First-principles data

formula; symmetry; system; theory; remark; γ [mJ/(mol K²)]
PtRuTa2; No. 65; -0.8% uniaxial strain along [001]; PBEsol+DMFT; -; 4.948
Ga3Nb3Ti3Zr2Hf; No. 35; -; PBEsol+DMFT; -; 36.22
Fe2Co3; R-3m; (0001) surface, 10.1 Å film; PBEsol+DMFT; not the ground state; 85.50
Al3Mo2Cu; P4/mmm; +2% biaxial strain in the (001) plane; PBEsol+DMFT; -; 9.654
(100)-oriented CuNi8Co4 surface; No. 12; 3.9 Å film; PBEsol+DMFT; -; 615.3
Pt3NiRu4P4; No. 215; -; PBEsol+DMFT; -; 11.63
(0001)-oriented C40 titanium disilicide surface (TiSi2); No. 180; 4.4 Å film; PBEsol+DMFT; -; 7.734
Nb2Co; I4/mcm; -; PBEsol+DMFT; -; 6.510
T′-lanthanum copper oxide (La2CuO4); -; +1.6% biaxial strain in the (100) plane, other dimensions held; PBEsol+DMFT; -; 2.373
CrW3; No. 65; -; PBEsol+DMFT; -; 6.208
MoHfN; No. 129; -; PBEsol+DMFT; -; 2.613
NbHf2Se2Te4; No. 156; +3% biaxial strain in the (0001) plane; PBEsol+DMFT; -; 11.934
Nb2ZrN; No. 129; -; PBEsol+DMFT; -; 5.608
TiZrHf2N2; No. 10; 2 + 2 superlattice; PBEsol+DMFT; -; 13.278
InNi6V; No. 123; -; PBEsol+DMFT; -; 3.632
Sn2In3Ni4Sb; No. 156; -3.6% biaxial strain in the (0001) plane; PBEsol+DMFT; -; 8.94
Pt3Nb; No. 123; on the lattice of MoPt3; PBEsol+DMFT; -; 7.388
GaRuSc; No. 74; -; PBEsol+DMFT; -; 5.217
AgNiBa4O8; No. 65; -; PBEsol+DMFT; -; 3.84
CaYNi2As2; P-3m1; -; PBEsol+DMFT; -; 4.626
3R-Nb2CS2; -; -0.8% uniaxial strain along [11-20]; PBEsol+DMFT; -; 3.665
Co2Ni3Pd3; P2/m; -1% uniaxial strain along [010]; PBEsol+DMFT; -; 174.72
(110)-oriented CrTa3 surface; No. 123; 4.5 Å film; PBEsol+DMFT; -; 18.932
Nb2WIrO8; Imm2; -; PBEsol+DMFT; -; 14.89
Sc3Co2Sn; P4/mmm; -; PBEsol+DMFT; -; 13.314
PtPdCaGe2; No. 129; -; PBEsol+DMFT; -; 5.150
(110)-oriented L21 AlFe2Ti surface; -; 4.1 Å film; PBEsol+DMFT; -; 28.692
WRu2Ni; P4/mmm; -2% uniaxial strain along [001]; PBEsol+DMFT; -; 6.376
CdSr2RhO5; Immm; -; PBEsol+DMFT; -; 6.399
VFeCoRh; Pmmm; -; PBEsol+DMFT; -; 22.424
HfZrMn4; F-43m; -; PBEsol+DMFT; -; 53.442
Al3TaTi2; No. 65; -; PBEsol+DMFT; -; 10.284